{"compound": "tetragonal Cs₂MnCl₅", "space_group": "P4/mmm", "system": "transition: Néel", "method": "r2SCAN+U+rVV10 fit to orders, mean field", "mean-field Néel temperature by the fit to orders [K]": 181}
{"compound": "monoclinic MnFeO₃", "space_group": "Cc", "system": "transition: Néel", "method": "r2SCAN+U fit to orders", "mean-field Néel temperature by the fit to orders [K]": 660, "Curie-Weiss temperature by the fit to orders [K]": -700, "magnon bandwidth by the fit to orders [meV]": 84, "magnon speed by the fit to orders [km/s]": 5.3}
{"compound": "RbHgF4", "space_group": "I41/amd", "system": "transition: Néel", "method": "r2SCAN fit to orders, mean field", "mean-field Néel temperature by the fit to orders [K]": 163}
{"compound": "orthorhombic CsTiF₄", "space_group": "Pmna", "system": "transition: Néel", "method": "r2SCAN+U fit to orders, mean field", "mean-field Néel temperature by the fit to orders [K]": 71}
{"compound": "tetragonal ordered Cs₀.₅Li₀.₅MnAs", "space_group": "P4mm", "system": "transition: Néel", "method": "r2SCAN+rVV10 fit to orders, mean field", "mean-field Néel temperature by the fit to orders [K]": 1525}
{"compound": "orthorhombic KPdCrF₆", "space_group": "Pmmm", "method": "r2SCAN+U fit to orders", "mean-field Néel temperature by the fit to orders [K]": 717}
{"compound": "orthorhombic MnZn₂As₂", "space_group": "Pmmn", "system": "transition: Néel", "method": "r2SCAN+rVV10 fit to orders, mean field", "mean-field Néel temperature by the fit to orders [K]": 1311}
{"compound": "tetragonal Tl₂MnCl₆", "space_group": "I4̄", "system": "transition: Néel", "method": "r2SCAN+U fit to orders, mean field", "mean-field Néel temperature by the fit to orders [K]": 60}
{"compound": "orthorhombic RbCoO₂", "space_group": "Ama2", "system": "transition: Néel", "method": "r2SCAN+U fit to orders, mean field", "mean-field Néel temperature by the fit to orders [K]": 1177}
{"compound": "Rb3NiF5", "space_group": "P4/mmm", "system": "transition: Néel", "method": "r2SCAN+U fit to orders, mean field", "mean-field Néel temperature by the fit to orders [K]": 173}
{"compound": "monoclinic vanadium sesquioxide", "system": "transition: Néel", "method": "r2SCAN+U fit to orders", "mean-field Néel temperature by the fit to orders [K]": 355, "Curie-Weiss temperature by the fit to orders [K]": -135, "magnon bandwidth by the fit to orders [meV]": 116, "magnon speed by the fit to orders [km/s]": 22.1, "experimental value": "V2O3 (R-3c): Curie-Weiss temperature = -600 K (powder, metallic state, below 400 K)"}
{"compound": "tetragonal MnFe₂O₂F₄", "space_group": "P4₂/mnm", "system": "transition: Néel", "method": "r2SCAN+U+rVV10 fit to orders", "mean-field Néel temperature by the fit to orders [K]": 622, "Curie-Weiss temperature by the fit to orders [K]": -752, "magnon bandwidth by the fit to orders [meV]": 74, "magnon speed by the fit to orders [km/s]": 19.3}